{"compound": "NbIr3Al2", "space_group": "P4/mmm, #123", "method": "DFT (r2SCAN)", "convex hull distance ΔE_hull [meV/atom]": 0.0, "atomisation energy per atom [eV/atom]": 6.77, "DOS(E_F) [per eV per atom]": 0.28, "unrenormalized Sommerfeld coefficient γ_0 [mJ/(mol K²)]": 3.96, "mass per unit volume [g cm⁻³]": 14.09, "E_form (SOC) [eV/atom]": -0.924}